Simulation summary

C6H3Cl2OTl (space group P21/c), H vacancy, site 4e at 0.14 0.68 0.57 by HSE06 → transition level above valence band (0/-1) 1.53 eV, transition level below conduction band (0/-1) 2.25 eV
BaGeSiS4 (space group P21/m), S vacancy, site 4f at 0.29 0.5 0.59 by HSE06 (remark: further charges may be stable) → transition level above valence band (+2/0) 1.38 eV, transition level below conduction band (+2/0) 2.02 eV, transition level above valence band (0/-1) 2.87 eV, transition level below conduction band (0/-1) 0.53 eV, transition level above valence band (-1/-2) 3.22 eV, transition level below conduction band (-1/-2) 0.18 eV
cubic Ag3Sn2Si3P6 (space group I-43m, no. 217), interstitial hydrogen by r2SCAN with HSE06 band edges (remark: further charges may be stable) → transition level above valence band (+1/-1) 0.10 eV, transition level below conduction band (+1/-1) 0.41 eV
cubic Sr2CoTaO6 (space group Fm-3m, no. 225), oxygen monovacancy by HSE06 (remark: further charges may be stable) → transition level above valence band (+2/+1) 1.60 eV, transition level below conduction band (+2/+1) 2.38 eV, transition level above valence band (+1/0) 3.50 eV, transition level below conduction band (+1/0) 0.48 eV
monoclinic SnSiSe3 (space group P2_1/c, no. 14), phosphorus incorporated on the silicon sublattice by HSE06 → transition level above valence band (+1/-1) 1.03 eV, transition level below conduction band (+1/-1) 1.18 eV
tetragonal AgZn2InS4 (space group I-42m, no. 121), antisite zinc on the indium sublattice by r2SCAN with HSE06 band edges (remark: further charges may be stable) → transition level above valence band (+1/-1) 0.16 eV, transition level below conduction band (+1/-1) 2.02 eV
tetragonal ZrO2 (space group P4_2/nmc, no. 137), interstitial ruthenium by HSE06 (remark: further charges may be stable) → transition level above valence band (+4/+3) 1.28 eV, transition level below conduction band (+4/+3) 4.43 eV, transition level above valence band (+3/+2) 2.15 eV, transition level below conduction band (+3/+2) 3.56 eV, transition level above valence band (+2/0) 4.36 eV, transition level below conduction band (+2/0) 1.36 eV
orthorhombic Ra2B5O9I (space group Pnn2, no. 34), oxygen monovacancy, Wyckoff position 4c at (0.23, 0.3, 0.05) by HSE06 (remark: further charges may be stable) → transition level above valence band (+2/0) 3.18 eV, transition level below conduction band (+2/0) 2.17 eV
monoclinic HfO2, complex formed by carbon incorporated on the oxygen sublattice and interstitial hydrogen by PBE0 → transition level above valence band (+3/+1) 2.92 eV, transition level above valence band (+1/-1) 3.26 eV, transition level above valence band (-1/-3) 5.50 eV
Ba2YTaO6 (space group Fm-3m), N on O's site by r2SCAN with HSE06 band edges (remark: further charges may be stable; The perfect crystal gains by a distortion that a defect or a carrier set off in another calculation, so it is probably unstable at 0 K, and these numbers are for the undistorted form) → transition level above valence band (+3/+2) 0.66 eV, transition level below conduction band (+3/+2) 4.30 eV, transition level above valence band (+2/0) 1.54 eV, transition level below conduction band (+2/0) 3.42 eV, transition level above valence band (0/-1) 1.89 eV, transition level below conduction band (0/-1) 3.07 eV
pyrite-type SnO2 (space group Pa-3), interstitial Sn by r2SCAN with HSE06 band edges → transition level above valence band (+3/+2) 1.99 eV, transition level below conduction band (+3/+2) 0.58 eV, transition level above valence band (+2/+1) 2.54 eV, transition level below conduction band (+2/+1) 0.02 eV, transition level above valence band (+1/0) 2.56 eV, transition level below conduction band (+1/0) 0.01 eV
orthorhombic Dy2ZnS4 (space group Pnma, no. 62), sulfur monovacancy, 8d site (0.17, 0.52, 0.25) by HSE06 (remark: further charges may be stable; 4f levels left out) → transition level above valence band (+2/0) 2.10 eV, transition level below conduction band (+2/0) 1.22 eV
M-type LuTaO4 (space group C2/c), Mg on Lu's site by HSE06 → transition level above valence band (+3/+2) 0.26 eV, transition level below conduction band (+3/+2) 5.46 eV
reidite (ZrSiO4) (space group I4_1/a, no. 88), interstitial silicon by HSE06 (remark: further charges may be stable) → transition level above valence band (+4/+2) 4.14 eV, transition level below conduction band (+4/+2) 1.83 eV, transition level above valence band (+2/0) 4.77 eV, transition level below conduction band (+2/0) 1.21 eV
monoclinic Sr2NdTaO6 (space group P2_1/c, no. 14), neodymium monovacancy by r2SCAN with HSE06 band edges (remark: 4f levels left out) → transition level above valence band (-2/-3) 1.40 eV, transition level below conduction band (-2/-3) 3.87 eV
amorphous SiO2, Mg on Si's site, mean over sites by HSE06 (remark: this method failed its lab check; a learned potential made the glass; HSE06 spreads holes too much in silica) → transition level above valence band (0/-1) 3.01 eV, transition level below conduction band (0/-1) 4.48 eV, transition level above valence band (-1/-2) 3.80 eV, transition level below conduction band (-1/-2) 3.69 eV